Computed values

| crystal | space group | theory | remark | result |
|---|---|---|---|---|
| RhFeSe4 | P2_1/c | DFT (r2SCAN) | - | Curie-Weiss temperature θCW 210 K; spin-wave bandwidth 137 meV |
| TiCr2Rb2Se6 | C2/m | r2SCAN+rVV10 | - | Curie-Weiss temperature θCW 116 K |
| serpentine Co3Si2O9H4 | P31m | r2SCAN+U+rVV10 | - | Curie-Weiss temperature θCW 13 K |
| K2MnBr4 | P21/m | r2SCAN+U+rVV10 | - | Curie-Weiss temperature θCW -3.8 K |
| ZnNiO2 | R-3m | r2SCAN+U | - | Curie-Weiss temperature θCW -0.079 K |
| BaMnMo2O8 | R-3 | r2SCAN+U | - | Curie-Weiss temperature θCW -16 K |
| nickel antimony sulfide | Pmn2_1 | DFT (r2SCAN) | - | Curie-Weiss temperature θCW 131 K |
| VCoRbSe3 | P2_1/m | DFT (r2SCAN) | - | Curie-Weiss temperature θCW -743 K; spin-wave bandwidth 276 meV |
| TlGdC2O6 | C2/c | DFT (r2SCAN) | - | Curie-Weiss temperature θCW -0.53 K |
| Cs3TiTe3 | C2/m | DFT (r2SCAN) | The state that began with all its spins parallel has moments of quite other sizes, and lies 26 meV per spin above this order in r2SCAN+rVV10, which is far less than in the model. So its spins don't follow the model, and none of these values can be relied on | Curie-Weiss temperature θCW -376 K |
| Ca11Mn2N10 | Cm | DFT (r2SCAN) | Some of its fitted couplings may be false, so none of these values can be relied on | Curie-Weiss temperature θCW 5.4 K |
| langasite-type NbFe3Sr3Si2O14 | - | r2SCAN+U | - | Curie-Weiss temperature θCW -142 K |
| Gd2CoPo2O14S2 | P-1 | r2SCAN+U | - | Curie-Weiss temperature θCW -1.7 K |
| CrGdTeO6 | P-31c | r2SCAN+U | - | Curie-Weiss temperature θCW -7.8 K |
| CrON | C2/m | DFT (r2SCAN) | - | Curie-Weiss temperature θCW -44 K |
| Ag2GeF8 | C2/m | r2SCAN+rVV10 | - | Curie-Weiss temperature θCW -40 K |